Calculated properties

| formula | space group | method | conventional cell volume [Å³] | number of formula units Z |
|---|---|---|---|---|
| CuInCl4 | I-4 | PET-OMAD-S (machine-learned potential) | 329.1 | 2 |